First-principles data

When rhombohedral CrHfNSe2 (space group #166) is calculated with r2SCAN+rVV10, the unit cell volume (hexagonal axes) is 526.8 Å³, the number of atoms in the cell is 30 and the volume per atom is 17.56 Å³.
When tetragonal C4O4Zn (space group #82) is calculated with r2SCAN, the unit-cell volume (Z = 2) is 216.7 Å³ and the volume per atom is 12.04 Å³.
We ran PBE on rhombohedral CGaGeTa (space group #160) and found that its volume of the conventional unit cell (hexagonal axes, Z = 3) is 208.1 Å³.
We ran SevenNet-0 (machine-learned potential) on monoclinic InLu3O6 (space group #6) and found that its cell volume (Z = 1) is 141.2 Å³.
When monoclinic FFe2NaO3 (space group #8) is calculated with r2SCAN, the volume of the unit cell is 318.9 Å³ and the number of formula units Z is 4.
When body-centered tetragonal BLi3N2 is calculated with PBE, the unit-cell volume (48 atoms) is 461.8 Å³ and the volume per atom is 9.620 Å³.
We ran r2SCAN on orthorhombic Na2O3Si (space group #36) and found that its unit cell volume (Z = 4) is 304.1 Å³.
When Rh2O3(II)-type Fe2O3 is calculated with SevenNet-0 (machine-learned potential), the unit cell volume (Z = 4) is 206.5 Å³.
We ran PBEsol on monoclinic Al4As5In4P3 (space group #8) and found that its unit cell volume (32 atoms) is 777.2 Å³.
When Re2As3P5 (space group P1) is calculated with PBEsol, the unit cell volume (10 atoms) is 170.1 Å³.
We ran HSE06 on tetragonal BiLu2O2PPd2 (space group #99) and found that its unit cell volume is 145.2 Å³ and its number of formula units Z is 1.
When tetragonal PdPtRh8 (space group #83) is calculated with MACE-MPA-0 (machine-learned potential), the cell volume (10 atoms) is 143.8 Å³.
We ran r2SCAN on monoclinic Ba3Ge2Pb7 (space group #12) and found that its unit cell volume is 780.6 Å³ and its number of atoms in the cell is 24.
When tetragonal Ca2Ge3Ir4Zn (space group #115) is calculated with PET-OMAD-S (machine-learned potential), the cell volume V (10 atoms) is 176.0 Å³.
We ran MACE-MPA-0 (machine-learned potential) on tetragonal Ba2LaO6Ta (space group #123) and found that its unit-cell volume (Z = 1) is 170.7 Å³.
When orthorhombic Ge6MoTi2 (space group #21) is calculated with r2SCAN, the unit cell volume is 278.5 Å³, the number of atoms in the cell is 18 and the volume per atom is 15.47 Å³.
We ran PBEsol on cubic NiRhZn2 (space group #225) and found that its cell volume (Z = 4) is 197.5 Å³ and its volume per atom is 12.34 Å³.
When monoclinic Ag2Hg2O12Te3 (space group #14) is calculated with HSE06, the unit-cell volume (Z = 2) is 540.4 Å³.
We ran r2SCAN+rVV10 on tetragonal CuGaGeTe4 (space group #82) and found that its cell volume V is 404.9 Å³ and its number of formula units Z is 2.
When cubic Cu3Gd3Sb4 (space group #220) is calculated with PBE+U, the unit-cell volume (Z = 4) is 904.8 Å³.
When tetragonal FeGa2Mn (space group #123) is calculated with r2SCAN (remark: doubtful), the cell volume is 53.97 Å³ and the number of atoms in the cell is 4.
When K2Ta3WO12 (space group R-3m) is calculated with r2SCAN, the cell volume (hexagonal axes) is 845.6 Å³ and the number of formula units Z is 3.
When monoclinic Ge2MoRu (space group #4) is calculated with PET-OMAD-S (machine-learned potential), the unit cell volume (Z = 2) is 116.5 Å³.
When orthorhombic Ca3H2Pb (space group #63) is calculated with PET-MAD-S 1.6 (machine-learned potential), the unit-cell volume is 535.2 Å³, the number of formula units Z is 4 and the volume per atom is 22.30 Å³.
When orthorhombic GePt2Si (space group #31) is calculated with PET-MAD-S 1.6 (machine-learned potential), the unit cell volume is 126.3 Å³ and the number of formula units Z is 2.
When Sc4HfZrIn2 (space group I4/mmm) is calculated with HSE12s, the unit-cell volume is 371.7 Å³ and the number of formula units Z is 2.
We ran HSE06 on tetragonal Ga2O6Pb3 (space group #139) and found that its cell volume V is 309.7 Å³ and its number of atoms in the cell is 22.
We ran HSE06 on Si4GeSn3 (space group Pmm2) and found that its unit-cell volume is 203.3 Å³ and its number of formula units Z is 1.
We ran PBEsol on monoclinic AsCuP (space group #14) and found that its unit-cell volume is 209.0 Å³ and its number of formula units Z is 4.
When Au4AtCl3 (space group Cmm2) is calculated with r2SCAN+rVV10, the unit cell volume (16 atoms) is 424.2 Å³.
When orthorhombic PtRh5Ti2 (space group #55) is calculated with r2SCAN, the unit-cell volume (Z = 2) is 225.6 Å³.
We ran r2SCAN on tetragonal CCuLa2Ru (space group #123) and found that its unit cell volume (Z = 1) is 108.6 Å³.